Computed values

Q: What does HSE06 with spin–orbit coupling give for holes in MgBe2P2 (P-3m1)?
A: The thermoelectric power at 300 K and a carrier density of 1e+18 cm⁻³ is 482 uV/K, the thermoelectric power at 300 K and a carrier density of 1e+19 cm⁻³ is 293 uV/K, the thermoelectric power at 300 K and a carrier density of 1e+20 cm⁻³ is 133 uV/K and the thermoelectric power at 300 K and a carrier density of 1e+21 cm⁻³ is 35 uV/K.